LaIrP (space group I41md) by DFT-r2SCAN => ρ$_a$(300 K) 100 μΩ-cm, resistivity ρ$_c$ at T = 300 K 100 μΩ-cm
GaAl7O12 (space group R-3), Ga vacancy by r2SCAN with HSE06 band edges => (3-/2-) defect level above the top of the valence band 3.36 eV, (3-/2-) defect level below the bottom of the conduction band 4.04 eV
Ti$_4$InSb (space group C2/m, No. 12) by DFT-r2SCAN => shortest Ti–Ti distance 2.83 Å, NN Ti–Sb separation 2.91 Å, NN Ti–In separation 2.92 Å
BaNiGe$_3$ (space group Cmcm, No. 63) by DFT-r2SCAN => reflectivity at 450 nm 50 %, reflectivity at 550 nm 53 %, reflectivity at 633 nm 55 %, reflectivity at 650 nm 56 %